Simulation summary

* LaCo3B in Imma: r²SCAN ρλ along the worst axis 35.0 ×10⁻¹⁶ Ω m², current spin polarization 51 %
* CaMgAl in Amm2: r²SCAN ρλ along the worst axis 29.9 ×10⁻¹⁶ Ω m²